Calculated properties

compound, symmetry, theory, result
trigonal BaPuPt2As2, P-3m1, r2SCAN, energy above the convex hull 0.0 meV/atom; energy of cohesion 4.92 eV atom⁻¹; density of states at the Fermi level 0.95 per eV per atom; bare electronic specific heat coefficient γ 13.44 mJ/(mol K²); density 10.92 g/cm^3; ΔEf with SOC -1.167 eV atom⁻¹
monoclinic NaPtVO5, C2/c, r2SCAN, energy above the convex hull 67 meV/atom; energy of cohesion 4.93 eV atom⁻¹; density of states at the Fermi level 0.19 per eV per atom; bare electronic specific heat coefficient γ 3.52 mJ/(mol K²); density 5.91 g/cm^3; ΔEf with SOC -1.745 eV atom⁻¹
orthorhombic Ca2NiIrN2, Pmmm, r2SCAN, energy above the convex hull 28 meV/atom; energy of cohesion 5.01 eV atom⁻¹; density of states at the Fermi level 0.38 per eV per atom; bare electronic specific heat coefficient γ 5.40 mJ/(mol K²); density 6.37 g/cm^3; ΔEf with SOC -0.746 eV atom⁻¹
Sr5YZn6, Cmmm, r2SCAN, energy above the convex hull 73 meV/atom; energy of cohesion 2.01 eV atom⁻¹; density of states at the Fermi level 0.65 per eV per atom; bare electronic specific heat coefficient γ 18.2 mJ/(mol K²); density 4.56 g/cm^3
monoclinic Sc4Mo2C3S3, C2/c, r2SCAN, energy above the convex hull 70 meV/atom; energy of cohesion 6.16 eV atom⁻¹; density of states at the Fermi level 0.08 per eV per atom; bare electronic specific heat coefficient γ 2.3 mJ/(mol K²); density 4.95 g/cm^3
orthorhombic BaBi5, Immm, r²SCAN+rVV10, energy above the convex hull 58 meV/atom; energy of cohesion 2.84 eV atom⁻¹; density of states at the Fermi level 0.55 per eV per atom; bare electronic specific heat coefficient γ 7.80 mJ/(mol K²); density 9.54 g/cm^3; ΔEf with SOC -0.357 eV atom⁻¹
tetragonal YCuAs2, P4/nmm, r2SCAN, energy above the convex hull 0.0 meV/atom; energy of cohesion 4.37 eV atom⁻¹; density of states at the Fermi level 0.21 per eV per atom; bare electronic specific heat coefficient γ 1.96 mJ/(mol K²); density 6.70 g/cm^3
hexagonal La2Pd7Al12, P-6, r2SCAN, energy above the convex hull 14 meV/atom; energy of cohesion 4.60 eV atom⁻¹; density of states at the Fermi level 0.25 per eV per atom; bare electronic specific heat coefficient γ 12.6 mJ/(mol K²); density 6.19 g/cm^3